DFT results

| Formula | Space group | System | Theory | Remark | Result |
|---|---|---|---|---|---|
| Hf3MgN4 | Pm-3m | - | HISS+SOC | - | Poisson's ratio (Hill average) 0.211; longitudinal speed of sound in a polycrystal 6.847 km/s; transverse speed of sound in a polycrystal 4.144 km/s; elastic Debye temperature 610.1 K |
| melt-quenched amorphous Ga-Si-O (cation ratio Ga:Si = 70:30) | - | - | r2SCAN+rVV10 | a learned potential made the glass | electronic dielectric constant 2.96; static dielectric constant 8.43 |
| hexagonal GaInO3 | - | under +2.25% shear between [11-20] and [0001] | PBEsol | - | energy relative to the unstrained cell 1.684 meV/atom; shear stress 2.077 GPa |
| AlFeTb3S7 | P63 | - | r²SCAN | - | mean field temperature without 4f moments 305 K; Curie Weiss temperature without 4f moments -310 K; magnon bandwidth 40 meV; fastest magnon speed 19 km/s |
| YTaO4 | Cmc21 | - | SevenNet-l3i5 (machine-learned potential) | - | bulk modulus 105 GPa |
| CaSrSb | I4/mmm | - | r2SCAN+rVV10 | - | bulk over shear modulus 1.29; longitudinal sound speed 4.28 km/s; transverse sound speed 2.64 km/s; mean sound speed 2.91 km/s; Debye temperature 268 K; minimum lattice thermal conductivity 0.51 W/(m K) |
| Ta2Sr4O9 | P63/m | Sr self-interstitial (Sr_{i}), under the most favorable growth conditions for the defect | r2SCAN with HSE06 band edges | further charges may be stable | formation energy with Fermi level at valence band top (charge +2) -6.21 eV; formation energy with Fermi level at valence band top (charge +1) -2.40 eV; formation energy with Fermi level at valence band top (charge 0) 2.56 eV |
| AlTi7 | P-6m2 | - | r²SCAN | - | volume 17.0 Å³/atom |
| ZrBa6O8 | Fm-3m | - | r²SCAN | - | static dielectric constant 23.8 |
| RuLa8Ge2 | C2/m | - | r²SCAN | - | electrons per atom (filled shells, La 5d) 2.2; band centre from the Fermi level (filled shells, La 5d) -1.36 eV; electrons per atom (filled shells, La 4f) 0.1; band centre from the Fermi level (filled shells, La 4f) -1.16 eV; electrons per atom (filled shells, Ru 4d) 7.4; band centre from the Fermi level (filled shells, Ru 4d) -2.07 eV |
| Au2Ca2SbP | P3m1 | - | r²SCAN | - | bulk modulus 63 GPa |
| Al2Pt2PdZr3Mg | Amm2 | (011) surface, top layer Pt, then Zr, Zr, Pt and Al | r²SCAN | - | work function 4.41 eV |